DFT results

Compound, Symmetry, Theory, Centre wavenumber of the strongest Raman band [cm^-1], Percentage share of the strongest Raman line in the spectrum's area, Scattering efficiency of the strongest Raman line [×10⁻⁹ per cm per sr], Raman scattering efficiency integrated over the whole spectrum [×10⁻⁹ per cm per sr], Isotropic average of the electronic dielectric tensor
ordered AlAs₀.₅P₀.₅, "P4̄m2, No. 115", r2SCAN meta-GGA, 405, 37, 190, 520, 7.75
YLaS₂F₂, "P4mm, No. 99", r2SCAN meta-GGA, 256, 30, 110, 350, 5.28
MgCaBaP₂, "Cmc2₁, No. 36", r2SCAN+rVV10 and r2SCAN, 163, 14, 330, 2400, 7.49
barium zirconium borate (BaZr(BO₃)₂), "R3̄c, No. 167", r2SCAN meta-GGA, 368, 24, 61, 260, 3.28